CdZnGe2As4 in I-4, holes / r2SCAN+SOC (remark: The undoped crystal's own electrons and holes change the coefficient by 10 μV/K or more up to 10¹⁹ per cm³ at 600 K and up to 10¹⁹ at 900 K, and the second set's often at heavier doping and lower temperature too. Those values, of which some even have their sign reversed, hang on the gap, and on giving electrons and holes the same relaxation time. r2SCAN usually makes a gap too narrow. HSE06 gives these bands a gap of 0.69 eV) / Seebeck coefficient (1e+18 cm⁻³ doping, 300 K): 416 μV K⁻¹ / Seebeck coefficient (1e+19 cm⁻³ doping, 300 K): 238 μV K⁻¹ / Seebeck coefficient (1e+20 cm⁻³ doping, 300 K): 105 μV K⁻¹ / Seebeck coefficient (1e+21 cm⁻³ doping, 300 K): 43 μV K⁻¹
orthorhombic TlCdCl₃ in Pnma, #62, holes / HSE06+SOC / Seebeck coefficient (1e+18 cm⁻³ doping, 300 K): 591 μV K⁻¹ / Seebeck coefficient (1e+19 cm⁻³ doping, 300 K): 392 μV K⁻¹ / Seebeck coefficient (1e+20 cm⁻³ doping, 300 K): 195 μV K⁻¹ / Seebeck coefficient (1e+21 cm⁻³ doping, 300 K): 38 μV K⁻¹
GaAl3N4 in P-43m, holes / r2SCAN+SOC / Seebeck coefficient (1e+18 cm⁻³ doping, 300 K): 729 μV K⁻¹ / Seebeck coefficient (1e+19 cm⁻³ doping, 300 K): 531 μV K⁻¹ / Seebeck coefficient (1e+20 cm⁻³ doping, 300 K): 333 μV K⁻¹ / Seebeck coefficient (1e+21 cm⁻³ doping, 300 K): 144 μV K⁻¹
monoclinic Sr₂ZnPN in P2₁/m, #11, CB electrons / HSE06+SOC / Seebeck coefficient (1e+18 cm⁻³ doping, 300 K): -591 μV K⁻¹ / Seebeck coefficient (1e+19 cm⁻³ doping, 300 K): -393 μV K⁻¹ / Seebeck coefficient (1e+20 cm⁻³ doping, 300 K): -202 μV K⁻¹ / Seebeck coefficient (1e+21 cm⁻³ doping, 300 K): -54 μV K⁻¹